Simulation summary

r2SCAN+rVV10 run on SiC(110) (F-43m) with a SiTe2(0001) overlayer (remark: this method failed a lab check: work of separation) finished: work of separation = 1.11 J/m²
r2SCAN+rVV10 run on R-3m Bi2GeTe4(0001) on Fm-3m PbF2(111) finished: work of separation = 0.341 J/m², shortest distance across = 3.56 Å, interface dipole = 0.0382 eV
r2SCAN+rVV10 run on HfO2(010) (Pbca) with a Tb(10-10) overlayer (remark: this method failed a lab check: work of separation) finished: work of separation = 2.37 J/m²
r2SCAN+rVV10 run on CuGaTe2(110) with a Li(110) overlayer (remark: this method failed a lab check: work of separation) finished: work of separation = 1.49 J/m²
r2SCAN+rVV10 run on Ni(111) on a baddeleyite-type HfO2(111) substrate (remark: this method failed a lab check: a work of adhesion's change between two substrates) finished: work of separation = 1.51 J/m², work of adhesion (at most twice the metal's surface energy) = 1.51 J/m², contact angle = 113 degrees
r2SCAN+rVV10 run on Pm-3m CsBr(110) on F-43m ZnTe(110) finished: work of separation = 0.224 J/m², shortest distance across = 3.97 Å, interface dipole = -0.180 eV
r2SCAN+rVV10 run on Ru4Si3(010) with a CaTi2O4(001) overlayer finished: work of separation = 2.14 J/m², shortest distance across = 1.84 Å, contact potential = -1.96 eV
r2SCAN+rVV10 run on Fm-3m PbF2(111) on Pnma PbBi2S4(100), fit 2 finished: work of separation = 0.532 J/m², shortest distance across = 2.41 Å, interface dipole = -0.121 eV
r2SCAN+rVV10 run on Pm-3n W(111) on Cmcm FeAl6(001) finished: work of separation = 5.05 J/m², shortest distance across = 2.44 Å, contact potential = -0.00237 eV
r2SCAN+rVV10 run on HfSiO4(101) with a hexagonal BN(0001) overlayer finished: work of separation = 0.59 J/m², shortest distance across = 2.57 Å, interface dipole = -0.81 eV
r2SCAN+rVV10 run on Si2N2O(110) with a ZrSe3(001) overlayer finished: work of separation = 0.230 J/m², shortest distance across = 1.82 Å, interface dipole = -0.777 eV
r2SCAN+rVV10 run on SrO(100) with a Ti5Te4(110) overlayer (remark: this method failed a lab check: work of separation) finished: work of separation = 0.771 J/m²
r2SCAN+rVV10 run on Si(100) with a BaCl2(001) overlayer, fit 2 finished: work of separation = 0.534 J/m², shortest distance across = 2.28 Å, interface dipole = -1.38 eV
r2SCAN+rVV10 run on LaTaO4(100) with a SrHfO3(001) overlayer finished: work of separation = 1.27 J/m², shortest distance across = 2.39 Å, interface dipole = 0.0956 eV
r2SCAN+rVV10 run on Rh(111) on a SrMoO4(112) substrate (remark: this method failed a lab check: a work of adhesion's change between two substrates) finished: work of separation = 0.940 J/m², work of adhesion (at most twice the metal's surface energy) = 0.940 J/m², contact angle = 130 degrees
r2SCAN+rVV10 run on SnO2(100) with a SnSe2(0001) overlayer finished: work of separation = 0.310 J/m², shortest distance across = 3.05 Å, interface dipole = -0.467 eV